Computed values

## RuW3Ni2Co2Al8 in Fmmm
r2SCAN meta-GGA results
D(E) averaged from about 0.4 eV below to about 0.4 eV above E<sub>F</sub>: 0.607 states/eV per atom

## tetragonal Al<sub>2</sub>V<sub>2</sub>Ti in P4/mbm, tetragonal
r2SCAN meta-GGA results
resistivity–mean free path product along the worst axis: 44.2 ×10⁻¹⁶ Ω m²